Calculated properties

Crystal; Symmetry; Method; Result
cubic Tl3Ac; Pm-3m; DFT (r2SCAN); states at Fermi level with spin-orbit coupling 0.67 per eV per atom
Rh2Pt3Cu3; Immm; DFT (r2SCAN); "states at Fermi level with spin-orbit coupling 0.71 per eV per atom; cohesive energy with spin-orbit coupling 4.77 eV/atom"
orthorhombic Al9Ir3Gd2; Cmcm; DFT (r2SCAN); states at Fermi level with spin-orbit coupling 0.32 per eV per atom
hexagonal BiPd; P6_3/mmc; DFT (r2SCAN); states at Fermi level with spin-orbit coupling 0.43 per eV per atom
tetragonal Ni9WSb2; P4/mmm; DFT (r2SCAN); states at Fermi level with spin-orbit coupling 0.84 per eV per atom
monoclinic Pt5Pd2Fe2; C2/m; DFT (r2SCAN); states at Fermi level with spin-orbit coupling 0.68 per eV per atom
tetragonal Pt14PdV; P4/mmm; DFT (r2SCAN); states at Fermi level with spin-orbit coupling 1.29 per eV per atom
VWCr2; Fm-3m; DFT (r2SCAN); "states at Fermi level with spin-orbit coupling 0.51 per eV per atom; cohesive energy with spin-orbit coupling 4.75 eV/atom"
monoclinic IrNi2Fe2; C2/m; DFT (r2SCAN); "states at Fermi level with spin-orbit coupling 0.59 per eV per atom; cohesive energy with spin-orbit coupling 5.03 eV/atom"
tetragonal Mo4Nb5Ta; P4/mmm; DFT (r2SCAN); states at Fermi level with spin-orbit coupling 0.75 per eV per atom
CuPtCrO6; C2/c; r2SCAN+U; states at Fermi level with spin-orbit coupling 0.46 per eV per atom
rhombohedral InAu4CuMg2; R-3m; DFT (r2SCAN); states at Fermi level with spin-orbit coupling 0.26 per eV per atom
rhombohedral La2I2Cl; R-3m; r2SCAN+rVV10; states at Fermi level with spin-orbit coupling 0.49 per eV per atom
tetragonal Au2BaGe; I-4m2; DFT (r2SCAN); states at Fermi level with spin-orbit coupling 0.32 per eV per atom
orthorhombic CrMo4W4; Fmmm; DFT (r2SCAN); states at Fermi level with spin-orbit coupling 0.47 per eV per atom
monoclinic OsEu2CaO6; P2_1/c; DFT (r2SCAN); states at Fermi level with spin-orbit coupling 1.00 per eV per atom